Compound, Symmetry, Functional, Result
Y2AsSb, R-3m, r²SCAN, unit cell dimension a 4.240 angstrom; unit cell dimension c 20.97 angstrom
tetragonal Sc5Ni2Ge, No. 140, r²SCAN, ε2^inter(3 eV) 14; ε2^inter(5 eV) 7.2
hexagonal Lu5Ga3 (10-12), No. 193, r²SCAN, γ_surf 1.19 J/m²
cubic Mn2Ir6B, No. 225, r²SCAN, volume 13.6 Å^3/atom